Calculated properties

Y2ZrP3 (I4/mmm, No. 139), +1% biaxial strain in the (001) plane, other dimensions held | HSE06 | lowest zone-center optical phonon frequency (negative if imaginary): 106.0 cm⁻¹
InSe (C2/m, No. 12) | rVV10 (remark: doubtful: it relaxed to a cell whose proportions differ from the given one's by over 8%) | lowest zone-center optical phonon frequency (negative if imaginary): 50.36 cm⁻¹
MgZn2WN4 (I-42m, No. 121) | PET-MAD-S 1.6 (machine-learned potential) | lowest zone-center optical phonon frequency (negative if imaginary): 169.7 cm⁻¹ | isotropic average of the lattice thermal conductivity tensor at 300 K: 44.15 W/(m K) | κ_L perpendicular to c at 300 K: 43.11 W/(m K) | c-axis lattice thermal conductivity at 300 K: 46.23 W/(m K) | mean phonon thermal conductivity κ_ph at 300 K, excluding phonon-isotope scattering: 46.37 W/(m K)
Sc4Sb3Se (Cmmm, No. 65) | r²SCAN | lowest zone-center optical phonon frequency (negative if imaginary): 75.85 cm⁻¹